When PtAl4Ga [#123] is calculated with optB88-vdW, the cell volume is 108.9 Å³, the number of formula units Z is 1 and the volume per atom is 18.16 Å³.
When RbLiPbF6 [#163] is calculated with DFT-r2SCAN, the volume of the unit cell (18 atoms) is 316.8 Å³ and the volume per atom is 17.60 Å³.
We ran DFT-r2SCAN on V3C2 [R-3m] and found that its unit-cell volume (hexagonal axes, Z = 3) is 150.8 Å³.
When FePtAuCu [#119] is calculated with SevenNet-l3i5 (machine-learned potential), the unit-cell volume (8 atoms) is 116.7 Å³ and the volume per atom is 14.59 Å³.
When Cr2TaZrC4 [#10] is calculated with DFT-PBEsol (remark: not the ground state), the unit cell volume (8 atoms) is 80.53 Å³.
When Ir5Ru7 [P3m1] is calculated with DFT-PBEsol, the unit cell volume is 163.6 Å³ and the number of atoms in the cell is 12.
When indium vanadate (InVO4) [#30] is calculated with r2SCAN+D3(BJ)-ATM, the unit-cell volume (12 atoms) is 135.7 Å³.
When Th2Pd2Sn [#65] is calculated with DFT-PBEsol, the unit cell volume (Z = 2) is 233.3 Å³ and the volume per atom is 23.33 Å³.
When W2FeB2 [#127] is calculated with DFT-r2SCAN, the volume of the unit cell (Z = 2) is 105.2 Å³.
When MoW3 [Fm-3m] is calculated with DFT-PBEsol, the cell volume V is 249.5 Å³ and the number of atoms in the cell is 16.
We ran DFT-PBE on TaNbCN [#156] and found that its volume of the unit cell is 43.50 Å³, its number of atoms in the cell is 4 and its volume per atom is 10.88 Å³.
When Mn6ZnGe [#187] is calculated with PET-OMat-S (machine-learned potential), the cell volume is 96.13 Å³ and the number of formula units Z is 1.
When V4AuGa [#65] is calculated with DFT-HSE06, the conventional cell volume (12 atoms) is 169.6 Å³.
We ran MACE-MPA-0+D3(BJ) (machine-learned potential) on SnHBr3 [#173] and found that its volume of the conventional unit cell is 323.5 Å³ and its number of formula units Z is 2.
We ran DFT-r2SCAN on Sr6BiO8 [Fm-3m] and found that its volume of the conventional unit cell (60 atoms) is 1076 Å³.
We ran r2SCAN+rVV10 on perovskite strontium germanate and found that its unit cell volume (5 atoms) is 54.55 Å³.
We ran DFT-PBEsol on La2NiHgO6 [#148] and found that its unit cell volume (hexagonal axes, Z = 3) is 386.0 Å³.
We ran SevenNet-0 (machine-learned potential) on Ba4YAsO8 [Cmmm] and found that its cell volume is 470.6 Å³ and its number of atoms in the cell is 28.
When MnAl6Sn2 [P-62m] is calculated with r2SCAN+rVV10, the unit cell volume is 164.5 Å³ and the number of formula units Z is 1.
We ran PET-MAD-S 1.6 (machine-learned potential) on Li2ThGeS4 [P2/m] and found that its unit cell volume is 165.4 Å³ and its number of formula units Z is 1.
We ran DFT-PBEsol on ZrV2CN2 [#44] and found that its unit-cell volume (12 atoms) is 118.1 Å³.
We ran DFT-r2SCAN on CoFe4VO8 [C2/m] and found that its unit cell volume (28 atoms) is 290.9 Å³.
When Ga3Te2S [#164] is calculated with SevenNet-l3i5 (machine-learned potential), the unit cell volume (Z = 1) is 143.3 Å³ and the volume per atom is 23.88 Å³.
We ran DFT-PBE on MnZn3 [Pm-3m] (remark: not the ground state) and found that its unit-cell volume (4 atoms) is 54.29 Å³.
We ran rev-vdW-DF2 on ordered MoS1.5Se0.5 [#11] and found that its cell volume (12 atoms) is 222.7 Å³.
We ran DFT-PBE on Ni3In2Sb2 [#8] and found that its volume of the conventional unit cell (14 atoms) is 257.9 Å³.
When Rb3CuI2 [#71] is calculated with SG4, the cell volume V (12 atoms) is 576.7 Å³.
When TaCoSi [#62] is calculated with DFT-r2SCAN, the volume of the conventional unit cell (12 atoms) is 156.4 Å³.
When bcc tungsten is calculated with DFT-PBE, the cell volume V is 32.22 Å³ and the number of atoms in the cell is 2.
When cubic germanium monosulfide [#225] is calculated with DFT-HSE06, the unit cell volume (Z = 4) is 157.7 Å³.
When platinum monogermanide (PtGe) [#129] is calculated with DFT-PBEsol, the volume of the conventional unit cell is 62.91 Å³ and the number of formula units Z is 2.
We ran rVV10 on zircon-type ytterbium phosphate and found that its unit-cell volume is 290.2 Å³, its number of atoms in the cell is 24 and its volume per atom is 12.09 Å³.